Computed values

At the rev-vdW-DF2 level, rhombohedral SnSb2Te4 in R-3m, #166 shows a magnetization M of 0.0 Bohr magnetons per atom.
According to r2SCAN meta-GGA, hexagonal ThNiAl in P-62m, #189 has a magnetization M of 0.0 Bohr magnetons per atom.
According to r2SCAN meta-GGA, tetragonal CsTb7Ni4Cu12Si14Bi2 in P4/mmm, #123 (remark: 4f moments left out) has a magnetization M of 0.0 Bohr magnetons per atom.
At the r2SCAN meta-GGA level, Cd4TeS3 in P3m1 shows a magnetization M of 0.0 Bohr magnetons per atom.
According to r2SCAN meta-GGA, tetragonal Ir2ZnAl in P4/mmm, #123 has a magnetization M of 0.0 Bohr magnetons per atom.
At the r2SCAN meta-GGA level, rhombohedral NiRuRhIr in R3m, #160 shows a magnetization M of 0.0 Bohr magnetons per atom.
According to r²SCAN+rVV10, GeNb2O6 in Cc has a magnetization M of 0.0 Bohr magnetons per atom.
At the r2SCAN meta-GGA level, tetragonal TiNi4P2 in P42/mnm, #136 (remark: the magnetic order is undecided) shows a magnetization M of 0.1 Bohr magnetons per atom.